* MnPtAs (space group #216): r2SCAN volume of the conventional unit cell 215.3 Å³, number of formula units Z 4
* Hf3Ti2Se9Te (space group #156): rev-vdW-DF2 cell volume 363.3 Å³, number of atoms in the cell 15, volume per atom 24.22 Å³
* SrRu2GeAs (space group I4mm): PET-OMat-S (machine-learned potential) cell volume V (10 atoms) 197.1 Å³, volume per atom 19.71 Å³
* rock-salt YSe (space group Fm-3m): PET-OMAD-S (machine-learned potential) volume of the conventional unit cell (8 atoms) 184.2 Å³
* CaLaCu2Pb2 (space group #164): PBEsol volume of the conventional unit cell 141.4 Å³, number of formula units Z 1
* Pd17Se15 (space group #221): LDA volume of the conventional unit cell (Z = 2) 1155 Å³
* Cu3GaO6 (space group #12): r2SCAN unit cell volume 221.4 Å³, number of atoms in the cell 20, volume per atom 11.07 Å³
* Sn2Ge4SiC (space group #42): optPBE-vdW conventional cell volume 733.8 Å³, number of formula units Z 4
* CuWO3 (space group #13): r2SCAN cell volume (Z = 8) 536.4 Å³
* VCu2Pd (space group I4/mmm): r2SCAN+SOC volume of the unit cell (Z = 4) 203.7 Å³
* sodium metasilicate (space group #36): PBE volume of the conventional unit cell (Z = 4) 319.4 Å³
* VSi31O64 (space group #5): r2SCAN unit cell volume 2772 Å³, number of formula units Z 2
* LaTaSi (space group #129): PBEsol conventional cell volume (6 atoms) 133.1 Å³, volume per atom 22.18 Å³
* Sc2AlN3 (space group #71): PBE unit cell volume (12 atoms) 127.3 Å³
* ScW2N5 (space group #63): r2SCAN conventional cell volume (32 atoms) 399.7 Å³
* Pd4Au3 (space group #166): PBEsol unit cell volume (hexagonal axes, Z = 3) 328.0 Å³
* Ga4AlAs3N2 (space group #5): HISS unit cell volume 337.3 Å³, number of atoms in the cell 20
* C15 LaPt2 (space group Fd-3m): vdW-DF2 volume of the unit cell (Z = 8) 538.1 Å³
* wurtzite SiGe (space group P63mc): WC conventional cell volume 86.47 Å³, number of formula units Z 2
* Ga3B2SbN3As3 (space group #157): LAK volume of the conventional unit cell (12 atoms) 186.4 Å³
* La2MnVO6 (space group P4/mmm): PBE unit-cell volume (Z = 1) 118.7 Å³
* La4Sc (space group #139): r2SCAN+SOC volume of the unit cell (Z = 2) 344.4 Å³, volume per atom 34.44 Å³
* Ca2SnTe3 (space group #139): r2SCAN volume of the unit cell 392.4 Å³, number of atoms in the cell 12
* In6PSb5 (space group #25): r2SCAN volume of the unit cell (Z = 1) 402.1 Å³